With r2SCAN+rVV10 and r2SCAN, we obtain for YbRb<sub>4</sub>I<sub>6</sub> (R-3c, #167) an electron Fröhlich coupling constant of 2.69, an e⁻ polaron binding energy of 35 meV, an electron polaron effective mass of 0.55 m₀ and an effective longitudinal optical phonon frequency of 13 meV.

Calculations on CoLaSeO<sub>6</sub> (P312, #149) with r2SCAN+U yield an electron Fröhlich coupling constant of 3.15, an e⁻ polaron binding energy of 173 meV, an electron polaron effective mass of 2.8 m₀, a Frohlich coupling strength for holes of 4.66, a polaronic binding energy of a hole of 263 meV and a polaronic hole mass of 11 m₀.

With r2SCAN+rVV10 and r2SCAN, we obtain for Bi<sub>2</sub>Ca<sub>4</sub>O (I4/mmm, #139) an electron Fröhlich coupling constant of 0.947, an e⁻ polaron binding energy of 24 meV, an electron polaron effective mass of 0.28 m₀, a Frohlich coupling strength for holes of 0.980, a polaronic binding energy of a hole of 25 meV and a polaronic hole mass of 0.35 m₀.

Calculations on rutile MgF2 (P42/mnm) with r²SCAN yield an electron Fröhlich coupling constant of 3.28, an e⁻ polaron binding energy of 238 meV, an electron polaron effective mass of 1.1 m₀, a Frohlich coupling strength for holes of 7.92 and an effective longitudinal optical phonon frequency of 69 meV.

Calculations on OsSbSe (P2<sub>1</sub>/c, #14) with r²SCAN yield an electron Fröhlich coupling constant of 0.553, an e⁻ polaron binding energy of 15 meV, an electron polaron effective mass of 1.7 m₀ and an effective longitudinal optical phonon frequency of 28 meV.

With r²SCAN, we obtain for W<sub>2</sub>Ti<sub>3</sub>O<sub>12</sub> (Pbcn, #60) an electron Fröhlich coupling constant of 2.69, an e⁻ polaron binding energy of 247 meV, a Frohlich coupling strength for holes of 4.67 and a polaronic binding energy of a hole of 445 meV.

Calculations on HfGeO<sub>4</sub> (I4<sub>1</sub>/a, #88) with r²SCAN yield an electron Fröhlich coupling constant of 2.30, an e⁻ polaron binding energy of 171 meV, an electron polaron effective mass of 1.5 m₀, a Frohlich coupling strength for holes of 4.62, a polaronic binding energy of a hole of 358 meV and an effective longitudinal optical phonon frequency of 72 meV.

Calculations on RbBa<sub>2</sub>N<sub>15</sub> (P2/c, #13) with r²SCAN yield an electron Fröhlich coupling constant of 6.86, a Frohlich coupling strength for holes of 11.2 and an effective longitudinal optical phonon frequency of 28 meV.

Calculations on KSeCN (P2<sub>1</sub>/c, #14) with r2SCAN+rVV10 and r2SCAN yield an electron Fröhlich coupling constant of 3.35, an e⁻ polaron binding energy of 77 meV, an electron polaron effective mass of 1.5 m₀, a Frohlich coupling strength for holes of 7.06 and an effective longitudinal optical phonon frequency of 22 meV.

With r²SCAN, we obtain for CuBS2 (P21) an electron Fröhlich coupling constant of 0.375, an e⁻ polaron binding energy of 16 meV, an electron polaron effective mass of 0.93 m₀, a Frohlich coupling strength for holes of 0.472, a polaronic binding energy of a hole of 19 meV and a polaronic hole mass of 1.6 m₀.

With r²SCAN, we obtain for PdK<sub>3</sub>H<sub>5</sub> (P4/mbm, #127) an electron Fröhlich coupling constant of 4.73, an e⁻ polaron binding energy of 190 meV, an electron polaron effective mass of 3.7 m₀, a Frohlich coupling strength for holes of 5.86 and an effective longitudinal optical phonon frequency of 38 meV.

With r²SCAN, we obtain for Mg3MoO6 (R-3) an electron Fröhlich coupling constant of 5.07, an e⁻ polaron binding energy of 409 meV, a Frohlich coupling strength for holes of 8.14 and an effective longitudinal optical phonon frequency of 75 meV.

With r2SCAN+rVV10 and r2SCAN, we obtain for anti-PbCl2-type Rb<sub>2</sub>S an electron Fröhlich coupling constant of 2.40, an e⁻ polaron binding energy of 58 meV, an electron polaron effective mass of 0.50 m₀, a Frohlich coupling strength for holes of 6.10 and an effective longitudinal optical phonon frequency of 23 meV.

With r2SCAN+rVV10 and r2SCAN, we obtain for SrLa2Te4 (I-42d) an electron Fröhlich coupling constant of 1.05, an e⁻ polaron binding energy of 21 meV, an electron polaron effective mass of 0.60 m₀, a Frohlich coupling strength for holes of 1.38, a polaronic binding energy of a hole of 27 meV and a polaronic hole mass of 1.1 m₀.

Calculations on Al<sub>3</sub>CuP<sub>2</sub>Se<sub>2</sub> (P-4m2, #115) with r²SCAN yield an electron Fröhlich coupling constant of 0.386, an e⁻ polaron binding energy of 19 meV, a Frohlich coupling strength for holes of 0.566, a polaronic binding energy of a hole of 28 meV and an effective longitudinal optical phonon frequency of 50 meV.

Calculations on AgLaTeS (R-3m, #166) with r2SCAN+rVV10 and r2SCAN yield an electron Fröhlich coupling constant of 1.38, an e⁻ polaron binding energy of 36 meV, an electron polaron effective mass of 1.1 m₀, a Frohlich coupling strength for holes of 1.66, a polaronic binding energy of a hole of 43 meV and an effective longitudinal optical phonon frequency of 25 meV.

With r²SCAN, we obtain for AgBiIn4S8 (R3m) an electron Fröhlich coupling constant of 0.668, an e⁻ polaron binding energy of 22 meV, an electron polaron effective mass of 0.27 m₀, a Frohlich coupling strength for holes of 1.88, a polaronic binding energy of a hole of 65 meV and a polaronic hole mass of 2.4 m₀.